Computed values

potassium titanium oxide (K2TiO3) (space group Cmc21) by GGA-PBE → unit cell volume (24 atoms) 472.8 Å³, volume per atom 19.70 Å³
Al4PAs2Sb (space group Amm2) by GGA-PBE → unit cell volume 390.7 Å³, number of atoms in the cell 16